Calculated properties

When cubic SnGaNb₆ (Pm3̄) is calculated with PET-OMat-S (machine-learned potential) (remark: doubtful: the cell and its end members may not have kept one structure), the energy of mixing from Nb3Sn and Nb3Ga in the Pm-3n structure is 15.50 meV/atom.